Computed values

## CS2 (R-3c, No. 167), pressure: 1 GPa
rVV10 results
calculated minimum direct band gap: 2.508 eV

## LaPtAu11 (C2/m, No. 12)
DFT-r2SCAN results
average QTAIM atomic volume of La: 21.1 Å^3
average QTAIM atomic volume of Pt: 17.7 Å^3
average QTAIM atomic volume of Au: 19.1 Å^3

## CaCu3Co4O12 (Im-3, No. 204)
r2SCAN+U results
λ at the reflectance dip: 470 nm
reflectance R(λ_dip): 33 %

## La2MgN (Imma, No. 74)
r2SCAN+rVV10 results
Drude plasma frequency: 2.64 eV
root-mean-square Fermi velocity: 2.97 ×10⁵ m/s
ρ·λ: 23.4 ×10⁻¹⁶ Ω m²
lowest plasma frequency ωp: 2.24 eV
largest intraband plasma frequency: 3.06 eV
ρλ along the most favorable axis: 18.3 ×10⁻¹⁶ Ω m²